Simulation summary

AgNCO (Cmcm); r²SCAN+D3(BJ); unit cell volume (Z = 4) 234.7 Å³; volume per atom 14.67 Å³